* triclinic Br₈ClNb₂ (P-1, no. 2): r²SCAN+rVV10 volume of the unit cell 360.4 Å³, number of formula units Z 1, volume per atom 32.76 Å³
* triclinic AuPSSe (P1, no. 1): MACE-MPA-0+D3(BJ) (machine-learned potential) unit cell volume 184.6 Å³, number of atoms in the cell 8, volume per atom 23.07 Å³
* monoclinic O₉Rb₂ (C2, no. 5): r²SCAN volume of the conventional unit cell 391.4 Å³, number of formula units Z 2, volume per atom 17.79 Å³
* hexagonal Ir₆NbTa (P-6m2, no. 187): MACE-MPA-0 (machine-learned potential) cell volume (8 atoms) 120.7 Å³
* B1 sodium hydride: PBE+D3(BJ) cell volume (Z = 4) 106.2 Å³
* Pb3C2Ge (Imm2): PBEsol unit-cell volume 267.2 Å³, number of formula units Z 2
* tetragonal BaCd₃Pt (I4mm, no. 107): TM unit-cell volume 252.0 Å³, number of formula units Z 2
* Sn6S2PoTe3 (C2/m): PET-MAD-S 1.6 (machine-learned potential) volume of the unit cell (Z = 2) 736.6 Å³, volume per atom 30.69 Å³
* cubic BiO₆Pb₂Sc (Fm-3m, no. 225): SevenNet-l3i5 (machine-learned potential) unit cell volume (Z = 4) 584.5 Å³
* Sr2In2O5 (Pbcm): HSE06 cell volume (Z = 4) 558.7 Å³
* tetragonal CuF₄Tl₂ (I4/mmm, no. 139): r²SCAN+U volume of the unit cell 236.7 Å³, number of atoms in the cell 14
* RuGe2 (I4/mcm): SevenNet-l3i5 (machine-learned potential) cell volume V (12 atoms) 189.6 Å³, volume per atom 15.80 Å³